{"compound": "cinnabar-type CdTe", "method": "r²SCAN", "lattice constant a [Å]": 4.559, "lattice constant c [Å]": 10.48, "density [g/cm³]": 6.337, "mean distance to the nearest neighbour [Å]": 2.871, "expt.": "CdTe (F-43m): density = 5.86 g/cm³ (300 K)"}
{"compound": "Ba₃Ga₂Ge₂", "space_group": "#71", "system": "under biaxial strain of +1.2% in the (001) plane", "method": "r²SCAN", "lattice constant a [Å]": 4.388, "lattice constant b [Å]": 5.147, "lattice constant c [Å]": 19.64, "density [g/cm³]": 5.215, "mean distance to the nearest neighbour [Å]": 2.957, "shortest distance from Ge to its first shell of neighbours [Å]": 2.608}
{"compound": "Sc2CuGaO5", "space_group": "P3m1", "method": "r2SCAN+rVV10", "lattice constant a [Å]": 3.159, "lattice constant c [Å]": 12.03, "density [g/cm³]": 4.846, "mean distance to the nearest neighbour [Å]": 2.025}
{"compound": "BaPdSiGe2", "space_group": "I4mm", "system": "+1.5% biaxial strain in the (001) plane", "method": "r²SCAN", "lattice constant a [Å]": 4.613, "lattice constant c [Å]": 10.08, "density [g/cm³]": 6.459, "mean distance to the nearest neighbour [Å]": 2.711, "shortest distance from Ge to its first shell of neighbours [Å]": 2.573, "longest distance from Ge to its first shell of neighbours [Å]": 2.694}
{"compound": "tetragonal BaO₄W", "method": "HSE", "lattice constant a [Å]": 5.655, "lattice constant c [Å]": 12.73, "expt.": "a = 5.65, c = 12.725 Å (tetragonal)"}
{"compound": "Ge₂NiY", "space_group": "#63", "system": "under biaxial strain of +3% in the (010) plane", "method": "r²SCAN", "lattice constant a [Å]": 4.225, "lattice constant b [Å]": 16.17, "lattice constant c [Å]": 4.229, "density [g/cm³]": 6.733, "mean distance to the nearest neighbour [Å]": 2.508, "shortest distance from Ge to its first shell of neighbours [Å]": 2.278}
{"compound": "Bi₂MoO₆", "space_group": "#14", "method": "revPBE", "remark": "it relaxed far from the starting structure", "lattice constant a [Å]": 18.177, "lattice constant b [Å]": 25.274, "lattice constant c [Å]": 6.094, "cell angle β [degrees]": 95.07}
{"compound": "C15 TaCo2", "space_group": "Fd-3m", "method": "LDA", "lattice constant a [Å]": 6.582, "expt.": "a = 6.732 Å (MgCu2 type (C15))"}
{"compound": "Ge₂Nb₂SiTi₃Zr", "space_group": "#38", "system": "under biaxial strain of -2.4% in the (010) plane", "method": "r²SCAN", "lattice constant a [Å]": 3.571, "lattice constant b [Å]": 12.19, "lattice constant c [Å]": 6.713, "density [g/cm³]": 6.751, "mean distance to the nearest neighbour [Å]": 2.594, "shortest distance from Ge to its first shell of neighbours [Å]": 2.621}
{"compound": "AgCo₇", "space_group": "#42", "system": "under biaxial strain of +1% in the (001) plane", "method": "GGA-PBEsol", "lattice constant a [Å]": 5.064, "lattice constant b [Å]": 8.201, "lattice constant c [Å]": 8.673, "density [g/cm³]": 9.596, "mean distance to the nearest neighbour [Å]": 2.455, "shortest distance from Ag to its first shell of neighbours [Å]": 2.495}
{"compound": "BaAgNiAl5", "space_group": "C2/m", "system": "-1.5% uniaxial strain along [010]", "method": "r²SCAN", "lattice constant a [Å]": 8.396, "lattice constant b [Å]": 10.06, "lattice constant c [Å]": 8.361, "density [g/cm³]": 4.729, "mean distance to the nearest neighbour [Å]": 2.553, "shortest distance from Ni to its first shell of neighbours [Å]": 2.294}
{"compound": "CuHg(SeO3)2", "space_group": "P21/c", "method": "RPBE", "remark": "it relaxed far from the starting structure", "lattice constant a [Å]": 7.996, "lattice constant b [Å]": 14.181, "lattice constant c [Å]": 8.361, "cell angle β [degrees]": 102.72}